Simulation summary

compound; space group; method; volume of the conventional unit cell (Z = 1) [Å³]
Ca2PbCl6; P-3m1, no. 164; SevenNet-0 (machine-learned potential); 242.0